Simulation summary

Formula  Symmetry  Case  Functional  Remark  Result
VRuB  P-62m  -  r²SCAN  -  resistivity times mean free path along worst axis 27.2 ×10⁻¹⁶ Ω m²; spin polarisation of current 40 %
ordered Ga0.5Al0.5Te0.125Se0.875  P3m1  +2% strain along the [11-20] axis, no transverse cell relaxation  rVV10  -  computed smallest direct gap 0.547 eV
K2CdSnS4  I-42m  -  TASK  -  hole mass (harmonic mean over directions) 1.296 m_e
orthorhombic perovskite barium hafnium sulfide  -  -  HSE06  -  computed least direct gap 1.67 eV; computed band gap with spin-orbit coupling 1.66 eV; computed least direct gap with spin-orbit coupling 1.66 eV
Y2IrPt3Al4  P-4m2  Sn substituting for Al (site 1 of 3), 1 in 16  PET-OMAD-S (machine-learned potential)  -  substitution energy 0.65 eV
MgSc2O4  Fd-3m  -  r²SCAN  -  field gradient's asymmetry (O) 0.00; quadrupole coupling size (O) 0.863 MHz; highest NQR line (O) 0.259 MHz
AgMg3(CO3)4  C2  -  r²SCAN  -  vibrational free energy (50 K) 106 meV/atom; vibrational free energy (100 K) 105 meV/atom; vibrational free energy (200 K) 98 meV/atom; vibrational free energy (298 K) 85 meV/atom; vibrational free energy (600 K) 16 meV/atom; vibrational free energy (1000 K) -125 meV/atom
La2MgPd4As3  P-4m2  -  r²SCAN  -  resistivity times mean free path along worst axis 33.5 ×10⁻¹⁶ Ω m²
MoPt12Al3  P4/mmm  -  r²SCAN  -  bulk modulus 251 GPa
Sr3AgGa3  C2/m  -  r²SCAN  -  electrons per atom (filled shells, Ag 4d) 9.8; band centre from the Fermi level (filled shells, Ag 4d) -4.89 eV; electrons per atom (filled shells, Ga 4s) 1.4; band centre from the Fermi level (filled shells, Ga 4s) -5.96 eV; electrons per atom (filled shells, Ga 4p) 2.8; band centre from the Fermi level (filled shells, Ga 4p) -1.53 eV
FeZrTe  F-43m  -  DD-r2SCANH with spin-orbit coupling  -  computed band gap 1.63 eV
Ba4In2O7  Cmcm  -  r2SCAN with spin–orbit coupling  -  valence spin splitting 0.00 meV; valence spin splitting coefficient α 0.00 eV Å; conduction spin splitting 0.00 meV; conduction spin splitting coefficient α 0.00 eV Å
Ba2Ag2USe5  C2/m  -  HSE06  -  computed band gap 1.85 eV
MnPd3Pt  Cmcm  -  r²SCAN  -  sizes of spin moments (with spin-orbit coupling, Mn) 4.03 μB
cubic scandium(III) oxide  Ia-3  oxygen vacancy (V(O))  DD-RSH-CAM  -  transition level above valence band (+2/+1) 4.16 eV; transition level below conduction band (+2/+1) 3.12 eV; transition level above valence band (+1/0) 5.09 eV; transition level below conduction band (+1/0) 2.20 eV; transition level above valence band (0/-1) 6.47 eV; transition level below conduction band (0/-1) 0.81 eV
CaCuTeF  P4/nmm  under biaxial strain of -0.75% in the (001) plane  vdW-DF3-opt2  -  volume 18.5 Å³ per atom
CaTbCuSe3  Cmcm  -  HSE06  4f levels left out  computed least direct gap 2.07 eV
TiCuIn  P63/mmc  -  r²SCAN  -  density 7.50 g/cm³; energy above competing phases 58 meV/atom; cohesive energy 3.81 eV/atom; states at Fermi level 0.71 per eV per atom
marrite (AgPbAsS3)  -  (001) face, 3.6 Å thick layer  WC  -  surface electron affinity 3.60 eV
Cs2Cu2TiSe4  P42/mcm  -  r2SCAN+rVV10  -  electrons per atom (filled shells, Se 4p) 4.9; band centre from the valence band top (filled shells, Se 4p) -2.67 eV
BaSc2Pt9  R-3m  -  r²SCAN  -  colour CIELAB (L*) 83; colour CIELAB (a*) 2; colour CIELAB (b*) 2; colour CIELAB (C*) 3
Zn2GaPN4  I-4  substitutional carbon on the nitrogen site (C(N)), chemical potentials set by the host's decomposition products  r2SCAN with HSE06 band edges  -  formation energy with Fermi level at valence band top (charge +3) 2.34 eV; formation energy with Fermi level at valence band top (charge +2) 2.57 eV; formation energy with Fermi level at valence band top (charge +1) 1.83 eV; formation energy with Fermi level at valence band top (charge 0) 2.47 eV; formation energy with Fermi level at valence band top (charge -1) 4.00 eV
ZrSi(010)/KSmS2(10-14)  -  -  r2SCAN+rVV10  -  shortest distance across 2.33 Å; interface dipole 1.21 eV
Ca2RhIr3As4  P-4m2  -  r²SCAN  -  field gradient Vzz (Ca) 0.52 ×10²¹ V/m²; field gradient's asymmetry (Ca) 0.50; quadrupole coupling size (Ca) 0.511 MHz; highest NQR line (Ca) 0.107 MHz; field gradient Vzz (Rh) -3.08 ×10²¹ V/m²; field gradient's asymmetry (Rh) 0.00